compound, space group, functional, result
Zr2SnO5, P21/c, r²SCAN, unit cell volume 438.1 Å³; number of formula units Z 4
ZrTiS2Se2, P2/m, r²SCAN+D3(BJ), unit cell volume 133.8 Å³; number of formula units Z 1; volume per atom 22.29 Å³
Al2Ni5Zn, Cmmm, r²SCAN, unit cell volume (Z = 2) 180.2 Å³
GeO16Si7, P3121, r²SCAN, volume of the unit cell 915.8 Å³; number of formula units Z 3; volume per atom 12.72 Å³
S3SrY2, Immm, r²SCAN, unit-cell volume 273.5 Å³; number of atoms in the cell 12; volume per atom 22.79 Å³
Tl3PS4, P-1, r²SCAN, unit cell volume (16 atoms) 434.4 Å³
AuCu2Sn4, R-3m, PBEsol, "cell volume V (hexagonal axes, 21 atoms) 438.0 Å³; volume per atom 20.86 Å³"
Ag2O4U, I4/mmm, HSE06, unit cell volume (Z = 2) 217.7 Å³; volume per atom 15.55 Å³
lanthanum cobaltate, Imma, PBEsol, unit-cell volume (Z = 4) 216.0 Å³
Pd6Sb2Si, P-62m, PBEsol, unit cell volume (Z = 1) 144.5 Å³; volume per atom 16.05 Å³
La2Fe3IrGe4, P-4m2, r²SCAN, conventional cell volume (10 atoms) 185.0 Å³
phosphorus(III) bromide, P63, PET-OMat-S+D3(BJ) (machine-learned potential), volume of the unit cell 265.6 Å³; number of atoms in the cell 8